Computed values

r2SCAN+U+rVV10 shifted to the HSE06 gap predicts that Ni(HSeO3)2·4H2O (C2/c, no. 15) has a refractive index at long wavelengths of 1.64, an electronic permittivity of 2.68, a refractive index at 589 nm of 1.66, a birefringence at long wavelengths of 0.082, a birefringence at 589 nm of 0.089 and a Abbe number of 46.